DFT results

| Crystal | Space group | Theory | Result |
|---|---|---|---|
| C4H10N2O4 | #19 | HSE06+D3 | volume of the conventional unit cell 622.4 Å³; number of atoms in the cell 80; volume per atom 7.780 Å³ |
| SrVBO4 | #37 | PBE+U | volume of the conventional unit cell 886.5 Å³; number of atoms in the cell 56; volume per atom 15.83 Å³ |
| Hf2ZrSe6 | #12 | PBE+D3(BJ) | volume of the conventional unit cell 437.6 Å³; number of atoms in the cell 18 |
| SmV4P2 | P42/mnm | DFT-PBE | volume of the conventional unit cell 214.8 Å³; number of atoms in the cell 14; volume per atom 15.34 Å³ |
| TaTiO4 | #14 | DFT-PBE | volume of the conventional unit cell (12 atoms) 126.8 Å³; volume per atom 10.57 Å³ |
| Ta2FeNiSn2 | #122 | DFT-r2SCAN | volume of the conventional unit cell 419.8 Å³; number of atoms in the cell 24 |
| rhombohedral LaNiO3 | - | DFT-PBEsol | volume of the conventional unit cell (hexagonal axes, 30 atoms) 328.2 Å³ |
| ZnVO3 | #62 | r2SCAN+D3(BJ) | volume of the conventional unit cell (20 atoms) 189.3 Å³ |
| Cu2ZnSnS4 | #112 | MACE-MPA-0 (machine-learned potential) | volume of the conventional unit cell 326.2 Å³; number of formula units Z 2; volume per atom 20.39 Å³ |
| ceria (CeO2) | Fm-3m | DFT-r2SCAN | volume of the conventional unit cell (Z = 4) 160.8 Å³ |
| NaScGe2O6 pyroxene | - | DFT-r2SCAN | volume of the conventional unit cell 497.2 Å³; number of atoms in the cell 40 |
| Ni5AuIn2 | #139 | SevenNet-l3i5 (machine-learned potential) | volume of the conventional unit cell (Z = 2) 226.3 Å³; volume per atom 14.14 Å³ |
| Be3Zn2S3Se2 | #160 | DFT-PBEsol | volume of the conventional unit cell (hexagonal axes, 30 atoms) 519.5 Å³ |
| KNaO | #65 | DFT-HSE06 | volume of the conventional unit cell 250.0 Å³; number of atoms in the cell 12 |
| SrZnSbF | #129 | PBE+D4 | volume of the conventional unit cell 174.8 Å³; number of atoms in the cell 8 |
| Pb2Ge4SeTe5 | #12 | DFT-PBEsol | volume of the conventional unit cell (24 atoms) 657.0 Å³ |
| Sn5C3 | P-43m | DFT-PBEsol | volume of the conventional unit cell (Z = 1) 159.5 Å³ |
| TaMo2N3 | #38 | DFT-r2SCAN | volume of the conventional unit cell (Z = 2) 123.8 Å³; volume per atom 10.32 Å³ |
| Tl2LaICl4 | P4/mmm | DFT-PBEsol | volume of the conventional unit cell 241.0 Å³; number of atoms in the cell 8 |
| Ti2TaSb | #123 | DFT-r2SCAN | volume of the conventional unit cell (Z = 1) 71.96 Å³ |
| Tl2PtCl5Br | I4mm | MACE-MPA-0 (machine-learned potential) | volume of the conventional unit cell 543.0 Å³; number of formula units Z 2 |
| ZrNbO4 | #115 | MACE-MPA-0 (machine-learned potential) | volume of the conventional unit cell 67.84 Å³; number of atoms in the cell 6 |
| K2HfHF5 | Amm2 | DFT-PBEsol | volume of the conventional unit cell (Z = 2) 238.2 Å³ |
| LiSrIrH6 | #216 | DFT-PBEsol | volume of the conventional unit cell 378.7 Å³; number of formula units Z 4 |
| NaCrGe2O6 | C2/c | PBE+U | volume of the conventional unit cell 480.8 Å³; number of atoms in the cell 40 |
| ScRh2Sn2 | #59 | DFT-r2SCAN | volume of the conventional unit cell 191.2 Å³; number of formula units Z 2; volume per atom 19.12 Å³ |
| RbCoFeF6 | C2/m | PBE+U | volume of the conventional unit cell 581.4 Å³; number of formula units Z 4; volume per atom 16.15 Å³ |
| Sc3TeS2 | #164 | r2SCAN+D3(BJ) | volume of the conventional unit cell 267.8 Å³; number of formula units Z 2 |
| Ta6CoAl2 | P-62m | DFT-r2SCAN | volume of the conventional unit cell 149.5 Å³; number of atoms in the cell 9; volume per atom 16.61 Å³ |
| Sn2Ge2TeSe3 | Cm | DFT-PBE | volume of the conventional unit cell 441.8 Å³; number of atoms in the cell 16 |
| Ir2PdZn3 | #65 | SevenNet-0 (machine-learned potential) | volume of the conventional unit cell (Z = 2) 170.0 Å³ |
| NbMoB4 | #191 | SevenNet-l3i5 (machine-learned potential) | volume of the conventional unit cell 54.59 Å³; number of formula units Z 1 |